Task: estimate the r2SCANh result for BiVO₈Se₂ (P2₁/c).
Answer: cell length a 6.818 Å, unit cell dimension b 7.115 Å, cell parameter along the c axis 27.277 Å and unit cell parameter beta 90.18 deg

Task: estimate the r2SCAN meta-GGA result for PtCo₄Ti (F4̄3m) (remark: doubtful).
Answer: cell length a 6.665 Å, mass per unit volume 10.74 g/cm^3 and mean nearest-neighbour (NN) spacing 2.487 Å